Formula	Symmetry	Functional	Mean atomic volume [Å³ per atom]
YLa2O4Cl	P4/mmm, no. 123	DFT-PBEsol	17.7